{"formula": "AlZn₂Ni", "sg": "Pmmn, orthorhombic", "xc": "r²SCAN", "Ni 3d orbital occupancy per atom": 9.0, "centroid of the occupied Ni 3d PDOS (E_F = 0) [eV]": -2.14, "Zn 3d orbital occupancy per atom": 9.9, "centroid of the occupied Zn 3d PDOS (E_F = 0) [eV]": -8.07, "Al 3p orbital occupancy per atom": 3.1, "centroid of the occupied Al 3p PDOS (E_F = 0) [eV]": -4.48}
{"formula": "SrLaGa4", "sg": "Immm", "xc": "r²SCAN", "Ga 4p orbital occupancy per atom": 2.4, "centroid of the occupied Ga 4p PDOS (E_F = 0) [eV]": -2.18}
{"formula": "Sn₈MnY₄", "sg": "Pmm2, orthorhombic", "xc": "r²SCAN", "Sn 5p orbital occupancy per atom": 2.8, "centroid of the occupied Sn 5p PDOS (E_F = 0) [eV]": -2.76}
{"formula": "C₈H₆Br₂O", "sg": "P2₁2₁2₁, orthorhombic", "xc": "r2SCAN+rVV10", "Br 4p orbital occupancy per atom": 5.0, "Br 4p-band center vs. VBM (occupied states) [eV]": -1.64}